DFT results

trigonal Cu₂Ni (P3̄m1) by r2SCAN -> atomic volume 11.0 Å³ per atom
trigonal In₂Sc₃BiN₆ (P3m1) by PET-OMat-S (machine-learned potential) -> min. optical phonon freq. at Γ (imag. as negative) 41.92 cm⁻¹
beta-Ga2O3 (C2/m), F on O's site next to interstitial O by HSE06 (remark: the host may rearrange around F_O–O_i(+2)) -> total magnetization for charge state q = +2 1 Bohr magnetons
rhombohedral TeSe₂ (R3̄m) by r2SCAN+D4 -> barrier height for layer gliding 2.19 meV Å⁻², sliding barrier ΔE_slide (larger value if there are two inequivalent gaps) 2.19 meV Å⁻²
trigonal ZnTi₃CN (P3̄m1) by r2SCAN -> plasma frequency ωp 2.88 eV, rms Fermi velocity ⟨v_F²⟩^(1/2) 3.09 ×10⁵ m/s, ρ0 × λ 19.4 ×10⁻¹⁶ Ω m², plasma frequency along the direction where it is lowest 1.36 eV, maximum Drude plasma frequency 3.39 eV, ρλ product along the best axis 14.2 ×10⁻¹⁶ Ω m²
rhombohedral Sn₆Zn₇K₄Sb₁₀ (R3m) by HSE06 -> calculated band gap 0.50 eV
tetragonal Ir₂VTa₅ (P4̄m2) by r2SCAN -> bulk modulus K 257 GPa
orthorhombic CaFe₂P₂O₉H (Pbam) by r2SCAN+U -> bulk modulus K 109 GPa